Simulation summary

At the r²SCAN level, La2MoO6 (I-42m) shows a gap slope with pressure of -10.8 meV/GPa, a calculated gap slope with log volume of 1.15 eV, a calculated least direct gap slope with log volume of 1.13 eV and a hydrostatic bulk modulus of 107 GPa.